Ca4BiSbO (I4mm); r²SCAN and r²SCAN+rVV10; largest Pockels coefficient: 2.39 pm/V; largest n3r: 57.9 pm/V; largest n3r over the permittivity along the field: 2.49 pm/V